First-principles data

| Compound | Space group | System | Method | V_avg (RPA, vs. Li, lower cutoff 1.5 V) [V] |
|---|---|---|---|---|
| FePO4 | Cmcm | reaction: cathode_Li | the RPA on a reaction (on r2SCAN's orbitals) | 2.80 |